According to r²SCAN with HSE06 band edges, the Al<sub>N</sub> defect in Al<sub>2</sub>(CN<sub>2</sub>)<sub>3</sub> (R-3c, #167) (equilibrated with the crystal's decomposition phases) (remark: further charges may be stable) has an E<sub>f</sub>(q = -2, E<sub>F</sub> = E<sub>VBM</sub>) of 14.54 eV.

According to r²SCAN with HSE06 band edges, the F<sub>O</sub> defect in BaMgO<sub>2</sub> (P4/nmm, #129) (Wyckoff 2c, x = 0.25, y = 0.25, z = 0.66, in the chemical potential limit that most favors the defect) (remark: further charges may be stable) has an E<sub>f</sub>(q = +1, E<sub>F</sub> = E<sub>VBM</sub>) of -3.04 eV and an E<sub>f</sub>(q = 0, E<sub>F</sub> = E<sub>VBM</sub>) of 1.13 eV.

According to r²SCAN with HSE06 band edges, the Se<sub>Br</sub> defect in SrBiO<sub>2</sub>Br (Cmcm, #63) (at the defect's most favorable μ limit) has an E<sub>f</sub>(q = +1, E<sub>F</sub> = E<sub>VBM</sub>) of 0.45 eV, an E<sub>f</sub>(q = 0, E<sub>F</sub> = E<sub>VBM</sub>) of 0.98 eV and an E<sub>f</sub>(q = -1, E<sub>F</sub> = E<sub>VBM</sub>) of 2.15 eV.

According to r²SCAN+rVV10 with HSE06 band edges, the V<sub>Sb</sub> defect in InAl<sub>4</sub>Sb<sub>5</sub> (Imm2, #44) (2b (0 0.5 0.22), allowed μ<sub>i</sub> giving the lowest defect E<sub>form</sub>) (remark: further charges may be stable) has an E<sub>f</sub>(q = +3, E<sub>F</sub> = E<sub>VBM</sub>) of 2.79 eV, an E<sub>f</sub>(q = +2, E<sub>F</sub> = E<sub>VBM</sub>) of 2.73 eV, an E<sub>f</sub>(q = +1, E<sub>F</sub> = E<sub>VBM</sub>) of 1.89 eV, an E<sub>f</sub>(q = 0, E<sub>F</sub> = E<sub>VBM</sub>) of 2.52 eV, an E<sub>f</sub>(q = -1, E<sub>F</sub> = E<sub>VBM</sub>) of 3.02 eV and an E<sub>f</sub>(q = -2, E<sub>F</sub> = E<sub>VBM</sub>) of 4.29 eV.

At the r²SCAN with HSE06 band edges level, the V<sub>As</sub> defect in RuAsTe (P2<sub>1</sub>/c, #14) (at the defect's most favorable μ limit) (remark: further charges may be stable) shows an E<sub>f</sub>(q = +2, E<sub>F</sub> = E<sub>VBM</sub>) of 2.70 eV, an E<sub>f</sub>(q = +1, E<sub>F</sub> = E<sub>VBM</sub>) of 2.46 eV, an E<sub>f</sub>(q = 0, E<sub>F</sub> = E<sub>VBM</sub>) of 2.85 eV and an E<sub>f</sub>(q = -1, E<sub>F</sub> = E<sub>VBM</sub>) of 3.60 eV.

At the r²SCAN with HSE06 band edges level, the N<sub>O</sub> defect in Mg<sub>2</sub>(BO<sub>3</sub>)F (Pnma, #62) (Wyckoff 4c, x = 0.24, y = 0.25, z = 0.0, in the chemical potential limit that most favors the defect) shows an E<sub>f</sub>(q = 0, E<sub>F</sub> = E<sub>VBM</sub>) of 2.68 eV and an E<sub>f</sub>(q = -1, E<sub>F</sub> = E<sub>VBM</sub>) of 5.66 eV.

At the r²SCAN+rVV10 with HSE06 band edges level, the O<sub>Sb</sub> defect in GaAl<sub>4</sub>Sb<sub>5</sub> (Imm2, #44) (defect at 4d (0, 0.1, 0.75), synthesis conditions under which it forms most readily) (remark: further charges may be stable) shows an E<sub>f</sub>(q = +1, E<sub>F</sub> = E<sub>VBM</sub>) of 2.75 eV, an E<sub>f</sub>(q = 0, E<sub>F</sub> = E<sub>VBM</sub>) of 3.31 eV, an E<sub>f</sub>(q = -1, E<sub>F</sub> = E<sub>VBM</sub>) of 3.74 eV, an E<sub>f</sub>(q = -2, E<sub>F</sub> = E<sub>VBM</sub>) of 5.52 eV and an E<sub>f</sub>(q = -3, E<sub>F</sub> = E<sub>VBM</sub>) of 7.09 eV.

According to r²SCAN with HSE06 band edges, the O<sub>N</sub> defect in wurtzite-derived Mg<sub>2</sub>PN<sub>3</sub> (8b (0.14 0.2 0.55), allowed μ<sub>i</sub> giving the lowest defect E<sub>form</sub>) has an E<sub>f</sub>(q = -1, E<sub>F</sub> = E<sub>VBM</sub>) of 5.39 eV.

According to r²SCAN with HSE06 band edges, the F<sub>O</sub> defect in M'-type LuTaO<sub>4</sub> (4g site at (0.25, 0.08, 0.59), under growth conditions most favorable to the defect) has an E<sub>f</sub>(q = +1, E<sub>F</sub> = E<sub>VBM</sub>) of -3.56 eV, an E<sub>f</sub>(q = 0, E<sub>F</sub> = E<sub>VBM</sub>) of 0.93 eV and an E<sub>f</sub>(q = -1, E<sub>F</sub> = E<sub>VBM</sub>) of 6.58 eV.

According to r²SCAN+rVV10 with HSE06 band edges, the Ca<sub>Ba</sub> defect in Ba<sub>2</sub>CaBi<sub>2</sub> (Cmc2<sub>1</sub>, #36) (4a site (0, 0.04, 0), most favorable growth conditions for the defect) has an E<sub>f</sub>(q = 0, E<sub>F</sub> = E<sub>VBM</sub>) of 0.27 eV.

According to r²SCAN with HSE06 band edges, the V<sub>B</sub> defect in Al<sub>4</sub>B<sub>6</sub>O<sub>15</sub> (R3, #146) (9b (0.18 0.04 0.31), allowed μ<sub>i</sub> giving the lowest defect E<sub>form</sub>) has an E<sub>f</sub>(q = +2, E<sub>F</sub> = E<sub>VBM</sub>) of 2.77 eV, an E<sub>f</sub>(q = +1, E<sub>F</sub> = E<sub>VBM</sub>) of 3.19 eV, an E<sub>f</sub>(q = 0, E<sub>F</sub> = E<sub>VBM</sub>) of 5.40 eV, an E<sub>f</sub>(q = -1, E<sub>F</sub> = E<sub>VBM</sub>) of 7.92 eV, an E<sub>f</sub>(q = -2, E<sub>F</sub> = E<sub>VBM</sub>) of 11.48 eV and an E<sub>f</sub>(q = -3, E<sub>F</sub> = E<sub>VBM</sub>) of 16.02 eV.

According to r²SCAN with HSE06 band edges, the Al<sub>i</sub> defect in Ba<sub>3</sub>Al<sub>2</sub>F<sub>12</sub> (Pnnm, #58) (at the defect's most favorable μ limit) has an E<sub>f</sub>(q = +3, E<sub>F</sub> = E<sub>VBM</sub>) of -12.82 eV, an E<sub>f</sub>(q = +2, E<sub>F</sub> = E<sub>VBM</sub>) of -7.70 eV, an E<sub>f</sub>(q = +1, E<sub>F</sub> = E<sub>VBM</sub>) of -1.81 eV, an E<sub>f</sub>(q = 0, E<sub>F</sub> = E<sub>VBM</sub>) of 5.82 eV, an E<sub>f</sub>(q = -1, E<sub>F</sub> = E<sub>VBM</sub>) of 13.57 eV and an E<sub>f</sub>(q = -2, E<sub>F</sub> = E<sub>VBM</sub>) of 21.70 eV.

According to r²SCAN with HSE06 band edges, interstitial S in BiGaIr2S6 (P21/m) (in the growth that favours it most) (remark: further charges may be stable) has an E<sub>f</sub>(q = 0, E<sub>F</sub> = E<sub>VBM</sub>) of 1.38 eV and an E<sub>f</sub>(q = -2, E<sub>F</sub> = E<sub>VBM</sub>) of 4.21 eV.

At the r²SCAN with HSE06 band edges level, the Li<sub>i</sub> defect in SrSeO<sub>3</sub> (P2<sub>1</sub>/m, #11) (at the defect's most favorable μ limit) (remark: further charges may be stable) shows an E<sub>f</sub>(q = +1, E<sub>F</sub> = E<sub>VBM</sub>) of -1.86 eV and an E<sub>f</sub>(q = 0, E<sub>F</sub> = E<sub>VBM</sub>) of 2.09 eV.

At the r²SCAN with HSE06 band edges level, the V<sub>Y</sub> defect in Y<sub>3</sub>AlO<sub>6</sub> (Cmc2<sub>1</sub>, #36) (8b (0.19 0.39 0.04), allowed μ<sub>i</sub> giving the lowest defect E<sub>form</sub>) shows an E<sub>f</sub>(q = -3, E<sub>F</sub> = E<sub>VBM</sub>) of 10.60 eV.

According to r²SCAN with HSE06 band edges, the F<sub>Se</sub> defect in Ca<sub>5</sub>SeS<sub>4</sub> (C2/m, #12) (at the defect's most favorable μ limit) has an E<sub>f</sub>(q = +1, E<sub>F</sub> = E<sub>VBM</sub>) of -2.00 eV and an E<sub>f</sub>(q = 0, E<sub>F</sub> = E<sub>VBM</sub>) of 1.19 eV.

According to r²SCAN with HSE06 band edges, the Cl<sub>O</sub> defect in Na<sub>14</sub>Cd<sub>2</sub>O<sub>9</sub> (P-3, #147) (1a site (0, 0, 0), most favorable growth conditions for the defect) has an E<sub>f</sub>(q = +1, E<sub>F</sub> = E<sub>VBM</sub>) of -1.70 eV and an E<sub>f</sub>(q = 0, E<sub>F</sub> = E<sub>VBM</sub>) of 1.09 eV.

According to r²SCAN+rVV10 with HSE06 band edges, the Mg<sub>Zn</sub> defect in MgZnTe<sub>2</sub> (P-4m2, #115) (at the defect's most favorable μ limit) has an E<sub>f</sub>(q = 0, E<sub>F</sub> = E<sub>VBM</sub>) of -0.05 eV.

At the r²SCAN with HSE06 band edges level, Al on Be's site in Cd4BeS5 (I-4) (in the growth that favours it most) shows an E<sub>f</sub>(q = +1, E<sub>F</sub> = E<sub>VBM</sub>) of -2.20 eV and an E<sub>f</sub>(q = 0, E<sub>F</sub> = E<sub>VBM</sub>) of 0.36 eV.

According to r²SCAN with HSE06 band edges, the V<sub>Cu</sub> defect in Cu<sub>2</sub>Al<sub>2</sub>TeSe<sub>3</sub> (C2, #5) (at the defect's most favorable μ limit) has an E<sub>f</sub>(q = 0, E<sub>F</sub> = E<sub>VBM</sub>) of 0.82 eV and an E<sub>f</sub>(q = -1, E<sub>F</sub> = E<sub>VBM</sub>) of 0.91 eV.

At the r²SCAN with HSE06 band edges level, the Sn<sub>Bi</sub> defect in Bi<sub>3</sub>ScO<sub>6</sub> (R-3, #148) (at the defect's most favorable μ limit) shows an E<sub>f</sub>(q = 0, E<sub>F</sub> = E<sub>VBM</sub>) of 1.91 eV and an E<sub>f</sub>(q = -1, E<sub>F</sub> = E<sub>VBM</sub>) of 3.68 eV.

At the r²SCAN with HSE06 band edges level, the Al<sub>Be</sub> defect in BeZnGe<sub>2</sub>As<sub>4</sub> (I-4, #82) (at the defect's most favorable μ limit) shows an E<sub>f</sub>(q = +1, E<sub>F</sub> = E<sub>VBM</sub>) of -0.17 eV and an E<sub>f</sub>(q = 0, E<sub>F</sub> = E<sub>VBM</sub>) of 1.11 eV.

At the r²SCAN+rVV10 with HSE06 band edges level, Cl on Se's site in Ba2TeSe2 (I4/mmm) (in the growth that favours it most) shows an E<sub>f</sub>(q = +1, E<sub>F</sub> = E<sub>VBM</sub>) of 0.01 eV, an E<sub>f</sub>(q = 0, E<sub>F</sub> = E<sub>VBM</sub>) of 1.17 eV and an E<sub>f</sub>(q = -1, E<sub>F</sub> = E<sub>VBM</sub>) of 2.37 eV.

According to r²SCAN with HSE06 band edges, the Hf<sub>Na</sub> defect in Na<sub>2</sub>HfSi<sub>2</sub>O<sub>7</sub> (P-1, #2) (Wyckoff position 2i (0.26, 0.15, 0.51), at the chemical potential limit that most favours the defect) (remark: further charges may be stable) has an E<sub>f</sub>(q = +3, E<sub>F</sub> = E<sub>VBM</sub>) of -8.96 eV, an E<sub>f</sub>(q = +2, E<sub>F</sub> = E<sub>VBM</sub>) of -4.71 eV, an E<sub>f</sub>(q = +1, E<sub>F</sub> = E<sub>VBM</sub>) of 0.25 eV, an E<sub>f</sub>(q = 0, E<sub>F</sub> = E<sub>VBM</sub>) of 5.75 eV, an E<sub>f</sub>(q = -1, E<sub>F</sub> = E<sub>VBM</sub>) of 11.73 eV and an E<sub>f</sub>(q = -2, E<sub>F</sub> = E<sub>VBM</sub>) of 17.56 eV.